With DFT (r2SCAN), we obtain for NaGaH₄ (No. 63) a highest lattice vibrational frequency of 1924 cm-1, a maximum ωLO(Γ) of 1922 cm-1, a centroid of the phonon DOS of 718 cm-1, a θD (from mean phonon frequency) of 1377 K, a maximum phonon gap width Δω_max of 896 cm-1 and a zero-point vibrational energy of 133.5 meV per atom.